Q: What does HSE06+D3(BJ) give for Nb₄Se₇S (space group R3m, no. 160)?
A: The conventional cell volume (hexagonal axes) is 723.0 Å³ and the number of formula units Z is 3.

Task: estimate the r2SCAN meta-GGA result for SnHg₂Cd₃Se₆ (space group C2, no. 5).
Answer: volume of the conventional unit cell (24 atoms) 571.2 Å³

Q: What does r2SCAN+rVV10 give for Rb₃LaSm₂S₆ (space group C2/m, no. 12)?
A: The cell volume is 693.8 Å³ and the number of formula units Z is 2.

Task: estimate the r2SCAN+rVV10 result for C13H18N2O5 (space group P-1).
Answer: cell volume V 639.2 Å³, number of atoms in the cell 76 and volume per atom 8.410 Å³

Q: What does r2SCAN meta-GGA give for MoN₂ (space group P6̄m2, no. 187)?
A: The volume of the unit cell (3 atoms) is 28.35 Å³.

Q: What does r2SCAN meta-GGA give for B₃GaSb₄ (space group P3m1, no. 156)?
A: The cell volume V is 163.5 Å³ and the number of formula units Z is 1.

Task: estimate the HSE06 hybrid DFT result for Ni₅CuAl₄ (space group P4/mmm, no. 123).
Answer: unit cell volume (10 atoms) 116.1 Å³

Q: What does HSE06 hybrid DFT give for RaZnOSe (space group Cmcm)?
A: The conventional cell volume (16 atoms) is 354.9 Å³.